Simulation summary

rVV10 predicts that Ni3S2 (space group R32) has a magnetic moment of 0.00 μB/formula unit.

r²SCAN+rVV10 gives AuRb₂ICl₃ (space group Cmmm) a net magnetic moment of 0.00 μB per formula unit.

DFT (r2SCAN) gives Zr₂BaRaO₆ (space group Fm3̄m) a net magnetic moment of 0.00 μB per formula unit.

DFT (PBE) gives T′-phase CuPr₂O₄ (remark: 4f moments left out) a net moment per formula unit of 0.00 μB.

hybrid DFT (HSE06) predicts that VInCaF₆ (space group P312) has a net moment per formula unit of 2.00 μB.

DFT (r2SCAN) gives CrMgRbF₆ (space group P312) (remark: another spin order may be lower) a magnetic moment of 3.00 μB/formula unit.

DFT (r2SCAN) gives K4ZnAs2 (space group R-3m) a total magnetic moment of 0.00 μB/formula unit.

r²SCAN+D4 gives Si4ONH13 (space group P1) a magnetic moment of 0.00 μB per formula unit.

DFT (r2SCAN) predicts that ZrHf₂TlS₆ (space group C2/m) has a net magnetic moment of 0.00 μB per formula unit.

DFT (r2SCAN) predicts that SrSbAs₂ (space group C2/m) has a magnetic moment per formula unit of 0.00 μB.

r²SCAN+rVV10 predicts that rock-salt HgSe (space group Fm-3m) has a magnetic moment per formula unit of 0.00 μB.

AM05+SOC gives MnAuPt₆ (space group Fm3̄m) (remark: not the ground state) a magnetic moment of 4.7 μB/formula unit.

r²SCAN+U predicts that K4Ni3FeO8 (space group P2) (remark: the magnetic order is undecided) has a net moment per formula unit of 2.00 μB.

DFT (PBEsol) gives FeCoB (space group Ima2) a magnetic moment per formula unit of 2.90 μB.

DFT (r2SCAN) predicts that SnCu₄Pd₂ (space group P4/nmm) has a net magnetic moment of 0.00 μB per formula unit.

r²SCAN+rVV10 predicts that AgCdGa6Te10 (space group C2) has a total magnetic moment per formula unit of 0.00 μB.

hybrid DFT (HSE06) gives RuLi₂O₃ (space group C2/m) a magnetic moment of 2.00 μB/formula unit.

r²SCAN+rVV10 gives Bi₂Au₃Cs₃ (space group R3̄m) a total spin moment per formula unit of 0.00 μB.

DFT (r2SCAN) predicts that BiMn₂Te (space group Pmma) has a total magnetic moment per formula unit of 0.00 μB.

r²SCAN+rVV10 gives HfGeTe₄ (space group Cmc2₁) a net moment of 0.00 μB/formula unit.

r²SCAN+D4 gives W₃O₂Cl₁₄ (space group P1̄) a total magnetic moment of 0.00 μB per formula unit.

DFT-LDA gives L10 FePd (space group P4/mmm) a total magnetic moment per formula unit of 3.18 μB.

HISS gives CrPO₅ (space group P4/n) a net magnetic moment of 1.00 μB per formula unit.

DFT (r2SCAN) gives Hf₃Lu₄O₁₂ (space group P1̄) a net magnetic moment of 0.00 μB/formula unit.